Computed values

When TiV$_{2}$SnS$_{8}$ [P2/m] is calculated with PBEsol+DMFT, the electronic specific heat coefficient is 50.47 mJ/(mol K²). When NbMoAs$_{4}$ [Cm] is calculated with r2SCAN meta-GGA, the energy above hull (E$_{hull}$) is 19 meV/atom, the cohesive energy (E$_{coh}$) is 4.34 eV per atom, the DOS at the Fermi level is 0.49 per eV per atom, the unenhanced Sommerfeld coefficient γ is 6.96 mJ/(mol K²) and the mass density is 7.68 g/cm3. When BaSrCuGe3 [Fmmm] is calculated with r2SCAN meta-GGA, the energy above hull (E$_{hull}$) is 0.0 meV/atom, the cohesive energy (E$_{coh}$) is 3.84 eV per atom, the DOS at the Fermi level is 0.15 per eV per atom, the unenhanced Sommerfeld coefficient γ is 2.10 mJ/(mol K²) and the mass density is 5.52 g/cm3. When Pd$_{3}$CuZn$_{2}$ [P4/mmm] is calculated with r2SCAN meta-GGA, the energy above hull (E$_{hull}$) is 13 meV/atom, the cohesive energy (E$_{coh}$) is 3.66 eV per atom, the DOS at the Fermi level is 0.24 per eV per atom, the unenhanced Sommerfeld coefficient γ is 3.42 mJ/(mol K²) and the mass density is 10.41 g/cm3. When TmWO$_{4}$Cl [P$\bar{1}$] is calculated with r2SCAN meta-GGA, the C$_{V}$ at 50 K is 35.7 J/(mol K), the C$_{V}$ at 100 K is 77.0 J/(mol K), the C$_{V}$ at 200 K is 118.3 J/(mol K), the C$_{V}$ at 298 K is 137.2 J/(mol K), the C$_{V}$ at 600 K is 161.0 J/(mol K) and the C$_{V}$ at 1000 K is 169.4 J/(mol K). We ran r2SCAN meta-GGA on Y$_{3}$Mg$_{4}$Ag$_{4}$ [Immm] and found that its energy above hull (E$_{hull}$) is 54 meV/atom, its cohesive energy (E$_{coh}$) is 3.01 eV per atom, its DOS at the Fermi level is 0.75 per eV per atom, its unenhanced Sommerfeld coefficient γ is 19.6 mJ/(mol K²) and its mass density is 5.21 g/cm3. When HfZrTiNi$_{4}$As$_{3}$P [Pm] is calculated with PBEsol+DMFT, the electronic specific heat coefficient is 4.41 mJ/(mol K²). We ran r2SCAN+U on Ba4NpTa3O12 [Im-3m] and found that its energy above hull (E$_{hull}$) is 79 meV/atom, its DOS at the Fermi level is 0.33 per eV per atom, its unenhanced Sommerfeld coefficient γ is 15.6 mJ/(mol K²), its mass density is 8.62 g/cm3 and its total DOS at the Fermi energy calculated with SOC is 0.30 per eV per atom. We ran r2SCAN+rVV10 on La4GeS3 [I4/mmm] and found that its energy above hull (E$_{hull}$) is 0.0 meV/atom, its cohesive energy (E$_{coh}$) is 5.92 eV per atom, its DOS at the Fermi level is 0.37 per eV per atom, its unenhanced Sommerfeld coefficient γ is 7.04 mJ/(mol K²) and its mass density is 5.64 g/cm3. We ran r2SCAN+rVV10 on LaGaSe2 [Pm] and found that its entropy of lattice vibrations at 50 K is 18.8 J/(mol K), its entropy of lattice vibrations at 100 K is 58.8 J/(mol K), its entropy of lattice vibrations at 200 K is 117.6 J/(mol K), its entropy of lattice vibrations at 298 K is 155.2 J/(mol K), its entropy of lattice vibrations at 600 K is 223.6 J/(mol K) and its entropy of lattice vibrations at 1000 K is 274.4 J/(mol K). We ran r2SCAN+rVV10 on NiBi3 [Pnma] and found that its entropy of lattice vibrations at 50 K is 52.8 J/(mol K), its entropy of lattice vibrations at 100 K is 104.8 J/(mol K), its entropy of lattice vibrations at 200 K is 168.0 J/(mol K), its entropy of lattice vibrations at 298 K is 206.4 J/(mol K), its entropy of lattice vibrations at 600 K is 275.6 J/(mol K) and its entropy of lattice vibrations at 1000 K is 326.4 J/(mol K). When BaTbAgTe3 [Cmcm] is calculated with r2SCAN+rVV10, the C$_{V}$ at 50 K is 87.0 J/(mol K), the C$_{V}$ at 100 K is 127.8 J/(mol K), the C$_{V}$ at 200 K is 143.4 J/(mol K), the C$_{V}$ at 298 K is 147.0 J/(mol K), the C$_{V}$ at 600 K is 148.8 J/(mol K) and the C$_{V}$ at 1000 K is 149.4 J/(mol K). We ran r2SCAN meta-GGA on Sc$_{3}$Mo$_{2}$Si$_{3}$ [P6$_{3}$/mcm] and found that its energy above hull (E$_{hull}$) is 21 meV/atom, its cohesive energy (E$_{coh}$) is 5.37 eV per atom, its DOS at the Fermi level is 0.46 per eV per atom, its unenhanced Sommerfeld coefficient γ is 8.56 mJ/(mol K²) and its mass density is 5.07 g/cm3. We ran PBEsol+DMFT on YCoAl$_{2}$(001) surface [Cmcm] (slab thickness = 3.5 Å) and found that its electronic specific heat coefficient is 12.768 mJ/(mol K²). When AuSn$_{2}$ with 4/8 substitution of Au atoms by Co is calculated with r2SCAN meta-GGA (remark: it fails the test of stability), the reaction volume change ΔV/V$_{0}$ (elements → compound) is -4.29 %, the heat of formation (ΔH$_{form}$) is -0.0568 eV/atom and the reaction energy for formation from competing phases is 0.0330 eV/atom. When Sc$_{4}$Co$_{7}$Ge$_{6}$ [Im$\bar{3}$m] is calculated with r2SCAN meta-GGA, the C$_{V}$ at 50 K is 66 J/(mol K), the C$_{V}$ at 100 K is 219 J/(mol K), the C$_{V}$ at 200 K is 352 J/(mol K), the C$_{V}$ at 298 K is 389 J/(mol K), the C$_{V}$ at 600 K is 415 J/(mol K) and the C$_{V}$ at 1000 K is 420 J/(mol K).